Computed values

C4 Cr1 Hf1 V2 in #160 by PBEsol (remark: another spin order may be lower) -> net moment 1.10 μB/formula unit
NbBO4 in I41/amd by r2SCAN -> net moment 0.00 μB/formula unit
Cr1 Ga1 Mg1 O4 in #74 by r2SCAN (remark: not the ground state) -> net moment 3.00 μB/formula unit
Br4 Hg1 Mn1 in #166 by r²SCAN+rVV10 -> net moment 5.00 μB/formula unit
Al2 Fe1 Si2 W1 in #22 by r2SCAN -> net moment 0.00 μB/formula unit
La2 O3 in #148 by r2SCAN -> net moment 0.00 μB/formula unit
In1 Mn1 Si1 in #47 by PBEsol -> net moment 0.00 μB/formula unit
ZnGe2I6 in Pm by r2SCAN -> net moment 0.00 μB/formula unit
Hg1 Ra1 Se2 in #26 by r²SCAN+rVV10 -> net moment 0.00 μB/formula unit
Al1 Ir1 Li2 in #216 by PBEsol -> net moment 0.00 μB/formula unit
Cl1 Mg2 N4 Y3 in #166 by r2SCAN -> net moment 0.00 μB/formula unit
Ca1 I4 Pb1 in #51 by optB86b-vdW -> net moment 0.00 μB/formula unit